Simulation summary

Bi₃SbTe₆ (P2₁/m, no. 11) was studied in r²SCAN+D4, where its unit-cell volume (Z = 2) equals 719.6 Å³.